| Formula | Symmetry | Method | Result |
|---|---|---|---|
| Na3CdOF3 | P4/mmm | r2SCAN+rVV10 | magnetic moment 0.00 μB per formula unit |
| 1T-MoS2 | P-3m1 | vdW-DF3-opt2 | total spin moment 0.00 μB/formula unit |